| compound | symmetry | system | functional | remark | result |
|---|---|---|---|---|---|
| CrLi2MnO4 | C2/c | - | r2SCAN+U | - | mh* (2° from c*) 1.6 m0; mh* (∥ b) 2.1 m0 |
| CuTaF8 | P21 | - | r2SCAN+rVV10 | - | calculated minimum direct band gap 1.94 eV |
| AgAuBaF6 | C2 | - | r2SCAN | - | electron effective mass at 9° from the a axis 1.8 m0; effective mass of electrons at an angle of 9° to the normal of the ab plane 5.9 m0 |
| Hf5N12Ta3 | R-3 | - | r2SCAN | - | theoretical density 10.82 g/cc; cohesion energy 7.24 eV atom⁻¹; density of states at the Fermi energy 0.31 per eV per atom |
| Ba5Sb2O2 | P4/mmm | - | r2SCAN+SOC | The undoped crystal's own electrons and holes change the coefficient by 10 μV/K or more up to 10¹⁸ per cm³ at 600 K and up to 10¹⁹ at 900 K, and the second set's often at heavier doping and lower temperature too. Those values hang on the gap, and on giving electrons and holes the same relaxation time. r2SCAN usually makes a gap too narrow. HSE06 gives these bands a gap of 0.68 eV | thermopower S (undoped, T = 600 K) -10 μV K⁻¹; thermopower S (undoped, T = 900 K) -23 μV K⁻¹ |
| Ag4Br3I | Pm-3m | - | PBEsol | - | formation enthalpy -0.36 eV atom⁻¹ |
| chalcopyrite-type CuN2P | - | - | HSE06 | - | calculated bandgap 3.33 eV |
| Y-114 | Cc | - | r2SCAN+U | - | effective mass of electrons along the crystallographic a axis 10 m0; electron effective mass me* along the b direction 12 m0 |
| Al2GaO6V | R3 | - | r2SCAN+U | - | ΔE to next VB (same spin) 0.05 eV |
| SrCaMgPAs | Cmc21 | at 1 GPa | r2SCAN | without LO-TO splitting | maximum zone-center phonon frequency (no LO-TO splitting) 347 cm-1 |
| B2EuH6 | C2/m | - | HSE06 | - | calculated minimum direct band gap 2.89 eV |
| Ga2NiPt | C2/m | - | r2SCAN | - | calculated energy gap including spin-orbit interaction 0.00 eV |
| Mg2Pd4Sr3 | C2/m | - | r2SCAN | - | hyperbolic spectral bandwidth Δ(ħω) 0.00 eV; interband ε2 averaged over 800–2500 nm 27 |
| Mg2Rh4Si3 | Cmce | - | r2SCAN | - | minimum Rh–Si interatomic distance 2.32 Å; minimum Mg–Rh interatomic distance 2.77 Å |
| interstitial H at the NiGe(101)/Ge(111) interface | - | incorporated dose: 1.79x10^14 at/cm2 | r2SCAN | the Fermi level reaches a band edge; an idealized interface; this method failed its lab check | n-SBH shift relative to the undoped interface 0.11 eV |
| GaNTi2 | P63/mmc | at a temperature of 600 K | r2SCAN | - | third- to second-order force ratio F3/F2 in percent at classical thermal displacements 19; 4ph percentage of the scattering rate of heat-carrying modes 10; coherences' conductivity κC as a percentage of total lattice thermal conductivity 1 |
| MgMn2O8 | P-3m1 | - | LDA | doubtful: it includes the strain energy of another functional's geometry | formation enthalpy -1.66 eV atom⁻¹ |
| Y6Pt2S | P21/c | - | r2SCAN | - | N(EF) 0.82 per eV per atom |
| corundum (alumina) | - | Cl incorporated on the O sublattice adjacent to Zn incorporated on the Al sublattice | HSE06 | - | binding energy of the complex for Fermi energy at the valence band edge (positive if bound) 0.76 eV; binding energy of the complex for Fermi energy at mid-gap (positive if bound) 1.01 eV; binding energy of the complex for neutral pair from neutral constituents (positive if bound) 8.10 eV |
| SnPd2SbBi2 | Cm | - | PBEsol | - | Voigt–Reuss–Hill shear modulus 21.33 GPa; aggregate Young's modulus Y (VRH) 59.29 GPa; νH 0.390; longitudinal acoustic velocity (polycrystalline average) 3.450 km/s; polycrystalline transverse sound velocity 1.464 km/s; θD from elastic constants 170.3 K |
| non-crystalline Si–Al–O–N (27.2 at.% Si, 11.7 at.% Al, 39.8 at.% O and 21.4 at.% N) | - | - | r2SCAN+rVV10 | a learned potential made the glass | mass per unit volume 2.82 g/cc |
| SiYZn3 | I4mm | - | r2SCAN | - | resistivity at 300 K with current parallel to a 12 μΩ·cm; c-axis resistivity at 300 K 27 μΩ·cm |
| Mn2ScSi2 | I4/mmm | - | r2SCAN | - | largest local spin moment inside an integration sphere 2.35 μ_B |
| AgHgI4Li | I-4 | - | r2SCAN+rVV10 | - | ∂Eg/∂p 1.1 meV/GPa; calculated ∂Eg/∂(ln V) -0.02 eV; calculated logarithmic volume derivative of the minimum direct bandgap -0.02 eV; B 16.9 GPa |